Na4CdZnSi4O12 (C2) / r²SCAN / electron mass (along b) 0.50 m_e / electron mass (at 3° from a) 0.53 m_e / electron mass (at 3° from the normal to the ab plane) 0.59 m_e
NdAl3(BO3)4 (R32) / r²SCAN / electron mass (in the ab plane) 6.5 m_e / electron mass (along c) 1.4 m_e
C6H6S5 (P21/c) / r2SCAN+rVV10 / electron mass (along b) 1.5 m_e / electron mass (at 15° from [101]) 3.2 m_e / electron mass (at 28° from a) 21 m_e
trigonal Br₆ISTi₃ (P3m1, No. 156) / r2SCAN+U+rVV10 / electron mass (in the ab plane) 2.0 m_e / electron mass (along c) 17 m_e